First-principles data

crystal, theory, hole barrier from the first layer into the second [eV], theoretical first layer's gap [eV], theoretical second layer's gap [eV]
Ba0.5Sr0.5TiO3/SrSnO3 on SrSnO3(001), a dielectric-dependent hybrid with spin–orbit coupling, 1.037, 3.138, 4.281